formula & space group & functional & result \\
\hline
Ti$_5$Pd$_4$Cu & Pmmm & r2SCAN & C11 265 GPa; C12 135 GPa; C13 71.3 GPa; C22 234 GPa; C23 136 GPa; C33 242 GPa \\
HfBe$_{13}$ & Fm$\bar{3}$c & r2SCAN & C11 343 GPa; C12 21.7 GPa; C44 127 GPa \\
Ba$_2$Ta$_6$O$_{15}$(SeO$_3$)$_2$ & C2/m & r2SCAN & C11 267 GPa; C12 109 GPa; C13 110 GPa; C22 217 GPa; C23 87.9 GPa; C33 186 GPa \\
Ru$_2$SeS$_3$ & P2$_1$ & r2SCAN & C44 98.0 GPa; C55 98.0 GPa; C66 97.5 GPa; C15 -3.7 GPa; C25 -1.7 GPa; C35 -6.6 GPa \\
cesium tungstate & Pnma & r2SCAN & C44 1.1 GPa; C55 11.4 GPa; C66 8.3 GPa \\
Ni$_4$Al$_3$Ge & R3 & r2SCAN & C15 -4.7 GPa \\
BaAl$_2$Ge$_2$O$_8$ feldspar & - & r2SCAN & C11 133 GPa; C12 40.8 GPa; C13 64.0 GPa; C22 164 GPa; C23 51.5 GPa; C33 110 GPa \\
Sr$_2$Pt$_2$Zn$_3$ & C2/m & r2SCAN & C44 51.0 GPa; C55 29.1 GPa; C66 25.8 GPa; C15 -5.1 GPa; C25 8.3 GPa; C35 13.0 GPa \\
C$_9$H$_7$N$_3$OS & P$\bar{1}$ & r2SCAN+rVV10 & C11 38.8 GPa; C12 6.0 GPa; C13 5.8 GPa; C22 15.5 GPa; C23 14.6 GPa; C33 27.5 GPa \\
GaHf2Te4 & C2/m & r2SCAN+rVV10 & C46 -4.7 GPa \\
ZnFeGe$_2$O$_6$ & C2/c & r2SCAN+U & C46 16.3 GPa \\
SrNb$_2$S$_4$ & Pbcm & r2SCAN & C44 24.6 GPa; C55 55.9 GPa; C66 40.7 GPa \\
BaSeO3 & P21/m & r2SCAN & C11 97.0 GPa; C12 46.5 GPa; C13 28.5 GPa; C22 95.0 GPa; C23 23.3 GPa; C33 83.2 GPa \\
Ba$_2$Ir$_3$O$_8$ & C2/m & r2SCAN & C46 0.6 GPa \\
CaCuP$_2$O$_7$ & P$\bar{1}$ & r2SCAN & C44 35.1 GPa; C55 37.8 GPa; C66 55.3 GPa; C14 4.2 GPa; C15 11.8 GPa; C16 11.6 GPa \\
MoNiP8 & P-31c & r2SCAN & C11 294 GPa; C12 67.1 GPa; C13 71.9 GPa; C33 299 GPa; C44 125 GPa; C15 34.4 GPa \\
La$_2$MgZnTe$_5$ & Cmc2$_1$ & r2SCAN+rVV10 & C44 24.3 GPa; C55 32.2 GPa; C66 27.2 GPa \\
Mg$_2$TiNbN$_4$ & P2/m & r2SCAN & C44 131 GPa; C55 129 GPa; C66 194 GPa; C15 8.1 GPa; C25 -7.3 GPa; C35 -1.7 GPa \\
SrSiF & R$\bar{3}$m & r2SCAN & C11 129 GPa; C12 45.1 GPa; C13 33.9 GPa; C33 106 GPa; C44 44.2 GPa; C14 9.9 GPa \\
chromium(II) hydrazinium sulfate & P$\bar{1}$ & r2SCAN+rVV10 & C24 -5.7 GPa; C25 3.9 GPa; C26 0.5 GPa; C34 -7.3 GPa; C35 -4.6 GPa; C36 -3.1 GPa \\
RhVSe$_4$ & Cm & r2SCAN+rVV10 & C11 44.4 GPa; C12 29.5 GPa; C13 32.7 GPa; C22 142 GPa; C23 39.0 GPa; C33 126 GPa \\
SbTe$_2$ & Cmce & r2SCAN+rVV10 & C44 6.3 GPa; C55 15.6 GPa; C66 21.7 GPa \\
silver phosphate & C2/c & r2SCAN & C11 80.5 GPa; C12 71.8 GPa; C13 76.2 GPa; C22 111 GPa; C23 92.7 GPa; C33 130 GPa \\
Ca$_2$ZrVO$_6$ & P2$_1$/c & r2SCAN+U & C11 282 GPa; C12 145 GPa; C13 98.5 GPa; C22 302 GPa; C23 101 GPa; C33 319 GPa \\
Dy2Cu(SO4)2(TeO3)2 & P-1 & r2SCAN & C24 -0.9 GPa; C25 -5.9 GPa; C26 -1.9 GPa; C34 -0.3 GPa; C35 -3.6 GPa; C36 12.7 GPa \\
La$_4$Co$_2$Ag & Cmcm & r2SCAN & C11 66.0 GPa; C12 34.9 GPa; C13 30.1 GPa; C22 52.3 GPa; C23 33.2 GPa; C33 69.8 GPa \\
Sr$_3$Pt$_8$In & R3m & r2SCAN & C11 209 GPa; C12 104 GPa; C13 96.5 GPa; C33 233 GPa; C44 47.6 GPa; C14 -5.8 GPa \\
Sc$_2$TiRh$_3$ & P4/mmm & r2SCAN & C11 239 GPa; C12 107 GPa; C13 140 GPa; C33 179 GPa; C44 58.5 GPa; C66 53.0 GPa \\
SrPdGe & P2$_1$/c & r2SCAN & C46 -1.2 GPa \\
Ca$_2$IrGe$_2$ & C2/m & r2SCAN & C46 1.8 GPa \\
CrAuAl2 & P4/mmm & r2SCAN & C11 221 GPa; C12 95.0 GPa; C13 79.5 GPa; C33 171 GPa; C44 72.6 GPa; C66 102 GPa \\
NbVF$_6$ & P$\bar{1}$ & r2SCAN+U & C11 37.2 GPa; C12 -12.9 GPa; C13 18.2 GPa; C22 35.1 GPa; C23 18.0 GPa; C33 64.5 GPa \\